DFT results

Within HSE06, NaPTeO5 (001) [#2] (outermost layer O, subsurface Na, from the bulk band edges) is found to have a surface ionization potential (IP) of 7.69 eV. Co2Al5 [#194] was studied in r2SCAN, where its G equals 95 GPa and its Young's modulus equals 231 GPa. Within PBEsol, Ag4HgGe2S7 [#9] is found to have a calculated largest eigenvalue gap in the neighborhood of the Fermi level of 0.460 eV and a calculated occupied-unoccupied gap of 0.460 eV. Within PET-MAD-S 1.6 (machine-learned potential), Zn5CdS2Se4 [P1] is found to have a Voigt–Reuss–Hill shear modulus of 27.70 GPa, a Hill-averaged Young's modulus of 72.40 GPa, a VRH Poisson's ratio of 0.307, a polycrystalline longitudinal sound velocity of 4.447 km/s, a S-wave velocity of the polycrystalline material of 2.348 km/s and a θD from elastic constants of 276.6 K. Mg on Zr's site next to interstitial F in monoclinic ZrO2 [P21/c] was studied in HSE06 (remark: Mg_Zr–F_i(-1) can rearrange into a lower defect; Mg_Zr–F_i can rearrange into a lower defect; F_i can rearrange into a lower defect), where its pair binding energy (Mg_Zr (q = 0) + F_i (q = -1) → (Mg_Zr-F_i) (q = -1), positive = bound) equals 1.51 eV. RhSb2 [P21/c] was studied in r2SCAN, where its BTE-calculated LTC along the a axis at 300 K using r2SCAN equals 15.43 W m-1 K-1, its κL along b at 300 K (r2SCAN, phonon BTE) equals 17.82 W m-1 K-1, its c-axis phonon thermal conductivity κph at T = 300 K (Boltzmann transport equation, r²SCAN meta-GGA) equals 17.01 W m-1 K-1, its MFP below which phonons contribute 50% of κ_lat at 300 K (r²SCAN, BTE) equals 88.7 nm, its isotopically pure average lattice thermal conductivity at 300 K (r2SCAN, BTE) equals 16.19 W m-1 K-1 and its four-phonon contribution to the total scattering rate of heat-carrying phonons at 300 K (BTE, r2SCAN) equals 4.6 %. TiWN2 [#44] was studied in r2SCAN, where its mass density equals 11.02 g/cm3, its cohesive energy equals 6.78 eV/atom and its N(EF) equals 0.04 per eV per atom. C8H20N6O4S2 [#2] was studied in r²SCAN+rVV10, where its valence-band separation Ev1 − Ev2 equals 0.01 eV. Cs4La3AcTe8 [#166] was studied in r²SCAN+rVV10, where its energy above hull (E_hull) equals 2 meV/atom, its cohesive energy equals 4.24 eV/atom, its mass density equals 5.23 g/cm3 and its E_form (SOC) equals -1.757 eV/atom. Li8TaNb7O24 [#146] (evaluated at temperature T = 600 K) was studied in r2SCAN, where its a-axis lattice thermal conductivity equals 2.1 W m-1 K-1, its b-axis lattice thermal conductivity equals 2.1 W m-1 K-1 and its lattice thermal conductivity along the c axis equals 2.5 W m-1 K-1. Within r2SCAN, LaIr2Ga2 [#129] is found to have an atomic volume of 18.9 Å³ per atom. Within r2SCAN, RbLaW2O8 [C2/m] (at 600 K) is found to have an a-axis lattice thermal conductivity of 1.4 W m-1 K-1, a b-axis lattice thermal conductivity of 1.4 W m-1 K-1 and a lattice thermal conductivity along the c axis of 1.4 W m-1 K-1. CsScTe2 [#194] (constrained to the RbScTe2 lattice) was studied in r2SCAN, where its C13 equals 30.30 GPa, its C33 equals 76.15 GPa, its C44 equals 28.07 GPa, its VRH Poisson's ratio equals 0.279, its polycrystalline longitudinal sound velocity equals 3.632 km/s and its S-wave velocity of the polycrystalline material equals 2.010 km/s. Within r²SCAN+rVV10, Mg(H2SO4)2(HSO4)2 [P21/c] is found to have an enthalpy of formation of -1.46 eV/atom. Within r2SCAN, Ba2Mg3ZnP4 (02-21) [#164] is found to have a surface energy of 0.48 J m-2. Within r²SCAN+rVV10, In3Se3S [#164] is found to have an atomic volume of 25.9 Å³ per atom. Within r²SCAN+rVV10 shifted to the HSE06 gap, Tl2Sc2ZrSe6 [#12] is found to have a refractive index at 589 nm for light polarized almost perpendicular to the bc plane of 3.37, a b-axis refractive index at 589 nm of 3.44 and a refractive index at 8° from [001] at a wavelength of 589 nm of 3.49. Within r²SCAN+rVV10, UV2Se6 [C2/m] is found to have a plasma frequency ωp of 0.81 eV, a root mean square (RMS) electron velocity on the Fermi surface of 1.00 ×10⁵ m/s, a λ × ρ0 of 80.3 ×10⁻¹⁶ Ω m², a minimum plasma frequency of 0.15 eV, a largest intraband plasma frequency of 1.37 eV and a resistivity × MFP along the best axis of 28.5 ×10⁻¹⁶ Ω m². N vacancy in Zn2GeSiN4 [P21] (site 2a at 0.44 0.87 0.39) was studied in r²SCAN with HSE06 band edges (remark: further charges may be stable), where its 0–0 transition energy for hole capture starting from charge state 0 equals 2.82 eV, its Franck–Condon relaxation energy on hole trapping by the 0 charge state equals 0.59 eV, its mean phonon energy of the q → q + 1 hole-capture transition with q = 0 equals 56 meV, its lower limit of the Huang-Rhys parameter for hole capture at q = 0 equals 10.6, its classical barrier for nonradiative hole capture in charge state 0 equals 2.08 eV and its luminescence band maximum for radiative capture of a hole by the defect with charge 0 equals 2.22 eV. Within r2SCAN, cubic double perovskite Ba2ScTaO6 (evaluated at temperature T = 300 K) is found to have a third- to second-order force ratio F3/F2 in percent at classical thermal displacements of 14, a percent 4-phonon contribution to τ⁻¹ of heat-carrying phonons of 8 and a coherences' conductivity κC as a percentage of total lattice thermal conductivity of 5. Within r2SCAN, the (013) surface of Ac3Cu4Ge4 [Immm] is found to have a surface energy of 1.13 J m-2. V3WTe7Se [R3m] was studied in r²SCAN+rVV10, where its magnetization equals 0.039 T and its spin polarization at the Fermi level equals 66 %. BiCrTeO6 [#163] (evaluated at temperature T = 600 K) was studied in r²SCAN+U, where its a-axis lattice thermal conductivity equals 3.6 W m-1 K-1, its b-axis lattice thermal conductivity equals 3.6 W m-1 K-1 and its lattice thermal conductivity along the c axis equals 2.7 W m-1 K-1. Within r2SCAN, Zr3Ni3Sb4 [#220] is found to have an enthalpy of formation of -0.71 eV/atom.